DFT results

We ran r²SCAN on CaYGa6 (Pmm2) and found that its energy above hull is 114 meV/atom, its cohesive energy is 3.34 eV/atom, its states at Fermi level is 0.34 per eV per atom, its unenhanced Sommerfeld coefficient is 6.40 mJ/(mol K²) and its density is 5.75 g/cm³.